NaBiZr2O6 in C2/m was studied in PBE, where its cell volume V equals 343.0 Å³ and its number of formula units Z equals 2.
ZnO in F-43m was studied in HSE06, where its cell volume V equals 95.44 Å³, its number of atoms in the cell equals 8 and its volume per atom equals 11.93 Å³.
Within r2SCAN+rVV10, FrAuBr₃ in I4/mmm is found to have a cell volume V (20 atoms) of 675.2 Å³ and a volume per atom of 33.76 Å³.
magnesium fluorotitanate (MgTiF₆) in P3̄1c was studied in SevenNet-0 (machine-learned potential), where its cell volume V (16 atoms) equals 211.9 Å³.
H-phase Ti₂AlN was studied in PBE, where its cell volume V equals 105.9 Å³ and its number of atoms in the cell equals 8.
Within vdW-DF3-opt2, Cu2CdGeTe4 in I-42m is found to have a cell volume V (16 atoms) of 461.7 Å³.
anatase-type zirconium(IV) oxide in I4₁/amd was studied in SCAN, where its cell volume V equals 171.8 Å³ and its number of atoms in the cell equals 12.
Ca₃Sc in Pbcm was studied in r2SCAN, where its cell volume V (48 atoms) equals 1845 Å³ and its volume per atom equals 38.44 Å³.
Within HSE06, KMgSbBr₂Cl₄ in C2 is found to have a cell volume V of 575.6 Å³, a number of formula units Z of 2 and a volume per atom of 31.98 Å³.
ordered CdSe₀.₂₅Te₀.₇₅ in Cmmm was studied in r2SCAN, where its cell volume V (16 atoms) equals 429.7 Å³.
Y3InN4 in Cmmm was studied in MACE-MPA-0+D3(BJ) (machine-learned potential), where its cell volume V (Z = 2) equals 224.1 Å³.
Ni₄Mg₂In₅Sn in P4̄2m was studied in LDA, where its cell volume V (12 atoms) equals 221.7 Å³ and its volume per atom equals 18.47 Å³.